DFT results

With r2SCAN+rVV10 with HSE06 band edges, we obtain for V(S) in BiInS3 (Pnma) (site 4c at 0.5 0.25 0.12) (remark: further charges may be stable) a charge-state transition level (0/2+) referenced to the VBM of 1.78 eV and a charge-state transition level (0/2+) under the CBM of 0.39 eV. With DFT-HSE06, we obtain for C(i) in a-Zr18.18Al18.18O63.64 (mean over sites) (remark: this method failed its lab check; a learned potential made the glass; often metastable) a charge-state transition level (1−/1+) referenced to the VBM of 3.52 eV and a charge-state transition level (1−/1+) under the CBM of 1.76 eV.